DFT results

LaInSeS in Pm by DFT (PBEsol) => unit cell volume (Z = 1) 98.00 Å³
PdAu3Sn2 in C2/m by DFT (PBE) => unit cell volume (24 atoms) 503.8 Å³
B19 WIr in Pmma by PET-OMAD-S (machine-learned potential) => unit cell volume (4 atoms) 58.89 Å³, volume per atom 14.72 Å³
CoInO4 in P2_1/c by HISS => unit cell volume 120.3 Å³, number of atoms in the cell 12, volume per atom 10.02 Å³
BaGa2S2Te2 in Cccm by r2SCAN meta-GGA => unit cell volume 887.7 Å³, number of atoms in the cell 28
ZrIn2Zn in I4/mmm by DFT (PBEsol) => unit cell volume (Z = 2) 160.7 Å³
NiAsSe in P2_13 by DFT (PBE) => unit cell volume (12 atoms) 202.9 Å³
RbNaCdF6 in P312 by r2SCAN meta-GGA => unit cell volume 171.0 Å³, number of atoms in the cell 9
TiSiC2 in P3m1 by r2SCAN meta-GGA => unit cell volume 46.67 Å³, number of atoms in the cell 4, volume per atom 11.67 Å³
Ba2Ca(BO3)2 in C2/m by DFT (PBE) => unit cell volume 326.5 Å³, number of formula units Z 2, volume per atom 14.84 Å³
MgHg4S3Te2 in I-4m2 by DFT (PBEsol) => unit cell volume 570.5 Å³, number of formula units Z 2
YbAgSb in Pnma by r2SCAN meta-GGA => unit cell volume 291.8 Å³, number of formula units Z 4, volume per atom 24.32 Å³